{"formula": "Ca2Al2Se5", "sg": "P-3m1", "case": "neutral Ca vacancy, 36-atom cell", "xc": "GAM", "remark": "doubtful", "cell spin magnetic moment [μ_B]": 0.222, "highest spin moment of any atom [μ_B]": 0.113}
{"formula": "In₂Ga₂S₃Te", "sg": "No. 6", "case": "Pb substituting for In (PbIn) (6-fold site), 1 in every 8 substituted", "xc": "AM05", "cell spin magnetic moment [μ_B]": 0.996, "highest spin moment of any atom [μ_B]": 0.173}
{"formula": "Zn₇SSe₆", "sg": "No. 44", "case": "neutral Zn vacancy (VZn) (site 4 of 4), supercell of 28 atoms", "xc": "EV93", "remark": "doubtful", "cell spin magnetic moment [μ_B]": 0.274, "highest spin moment of any atom [μ_B]": 0.079}
{"formula": "rutile HfO2", "sg": "P42/mnm", "case": "neutral Hf vacancy, 24-atom cell", "xc": "PBEsol", "remark": "doubtful: two programs disagree under PBEsol", "cell spin magnetic moment [μ_B]": 3.968, "highest spin moment of any atom [μ_B]": 0.605}
{"formula": "Pb₂CdSeTe₂", "sg": "No. 164", "case": "As substituting for Te (AsTe), 1 in every 8 substituted", "xc": "optB88-vdW", "remark": "doubtful: the moment doesn't fit the electron count, so bands are partly filled on this k-mesh", "cell spin magnetic moment [μ_B]": 0.821, "highest spin moment of any atom [μ_B]": 0.139}
{"formula": "In₇Te₁₀", "sg": "No. 155", "case": "Ni substituting for In (NiIn) (site 1 of 3), 1 in every 14 substituted", "xc": "r²SCAN+rVV10", "remark": "doubtful: the moment doesn't fit the electron count, so bands are partly filled on this k-mesh", "cell spin magnetic moment [μ_B]": 1.5, "highest spin moment of any atom [μ_B]": 0.882}
{"formula": "B8 MgTe", "case": "Y substituting for Mg (YMg), 1 in every 18 substituted", "xc": "HSE06", "remark": "doubtful", "cell spin magnetic moment [μ_B]": 0.500, "highest spin moment of any atom [μ_B]": 0.154}
{"formula": "CsRbLa₂O₄", "sg": "No. 187", "case": "Sr substituting for La (SrLa), 1 in every 8 substituted", "xc": "PBEsol", "cell spin magnetic moment [μ_B]": 1, "highest spin moment of any atom [μ_B]": 0.122}
{"formula": "TiMnIrSn", "sg": "F-43m", "case": "neutral Ir-on-Sn antisite, 32-atom cell", "xc": "PBEsol", "cell spin magnetic moment [μ_B]": 1, "highest spin moment of any atom [μ_B]": 0.320}
{"formula": "Na₃MgHP₂O₈", "sg": "No. 2", "case": "neutral Na vacancy (VNa) (3-fold site), supercell of 45 atoms", "xc": "PBEsol", "remark": "doubtful: the moment doesn't fit the electron count, so bands are partly filled on this k-mesh", "cell spin magnetic moment [μ_B]": 0.876, "highest spin moment of any atom [μ_B]": 0.074}
{"formula": "hexagonal GeSb4Te7", "sg": "P-3m1", "case": "Ta substituting for Sb (site 2 of 2), 1 in 12", "xc": "PBEsol", "cell spin magnetic moment [μ_B]": 1.957, "highest spin moment of any atom [μ_B]": 1.603}
{"formula": "3R-AgInO₂", "case": "W substituting for Ag (WAg), 1 in every 7 substituted", "xc": "WC", "remark": "doubtful: the moment doesn't fit the electron count, so bands are partly filled on this k-mesh", "cell spin magnetic moment [μ_B]": 1.655, "highest spin moment of any atom [μ_B]": 1.165}
{"formula": "InGaBP₃", "sg": "No. 8", "case": "neutral H interstitial defect (Hᵢ), supercell of 36 atoms", "xc": "r²SCAN", "cell spin magnetic moment [μ_B]": 1, "highest spin moment of any atom [μ_B]": 0.291}
{"formula": "LiInI4O12", "case": "Ti substituting for I (site 2 of 2) in a sheet, 1 in 8", "xc": "PBEsol", "cell spin magnetic moment [μ_B]": 1, "highest spin moment of any atom [μ_B]": 0.606}
{"formula": "Pb₄S₃Se", "sg": "No. 166", "case": "neutral S vacancy (VS) (site 2 of 2), supercell of 32 atoms", "xc": "r²SCAN", "cell spin magnetic moment [μ_B]": 0.000, "highest spin moment of any atom [μ_B]": 0.000}
{"formula": "Ga₂S₂Se", "sg": "No. 109", "case": "neutral Ga vacancy (VGa), supercell of 40 atoms", "xc": "LDA", "cell spin magnetic moment [μ_B]": 1, "highest spin moment of any atom [μ_B]": 0.248}
{"formula": "Al₂B₄N₅P", "sg": "No. 1", "case": "S substituting for N (SN) (site 2 of 3), 1 in every 15 substituted", "xc": "LDA", "remark": "doubtful: the moment doesn't fit the electron count, so bands are partly filled on this k-mesh", "cell spin magnetic moment [μ_B]": 0.704, "highest spin moment of any atom [μ_B]": 0.177}
{"formula": "MgCd₃STe₃", "sg": "No. 160", "case": "neutral Cd vacancy (VCd) (next to 1 S and 3 Te), supercell of 32 atoms", "xc": "r²SCAN", "remark": "doubtful", "cell spin magnetic moment [μ_B]": 0.253, "highest spin moment of any atom [μ_B]": 0.059}
{"formula": "NaC₂O₂", "sg": "No. 14", "case": "N substituting for O (NO) (4-fold site), N doping level: 12.5%", "xc": "PBEsol+D3", "cell spin magnetic moment [μ_B]": 1, "highest spin moment of any atom [μ_B]": 0.541}
{"formula": "wolframite-type InVO₄", "sg": "No. 13", "case": "P substituting for O (P_O) (2-fold site), P doping level: 3.12%", "xc": "HSE06", "cell spin magnetic moment [μ_B]": 1, "highest spin moment of any atom [μ_B]": 0.965}
{"formula": "MnAlF₅", "sg": "No. 63", "case": "Si substituting for Al (SiAl), 1 in every 6 substituted", "xc": "r²SCAN+rVV10", "remark": "doubtful: the moment doesn't fit the electron count, so bands are partly filled on this k-mesh", "cell spin magnetic moment [μ_B]": 29.11, "highest spin moment of any atom [μ_B]": 4.254}
{"formula": "GaAl₅P₃As₃", "sg": "No. 6", "case": "neutral As vacancy (VAs) (site 1 of 3), supercell of 24 atoms", "xc": "PBEsol+D3(BJ)", "remark": "doubtful", "cell spin magnetic moment [μ_B]": 0.000, "highest spin moment of any atom [μ_B]": 0.000}
{"formula": "GaBNP", "case": "Zn substituting for Ga (ZnGa) in a sheet, 1 in every 8 substituted", "xc": "HSE06", "remark": "doubtful", "cell spin magnetic moment [μ_B]": 1}
{"formula": "Mn₃CoAl₄", "sg": "No. 123", "xc": "PBEsol", "cell spin magnetic moment [μ_B]": 26.46, "highest spin moment of any atom [μ_B]": 2.248}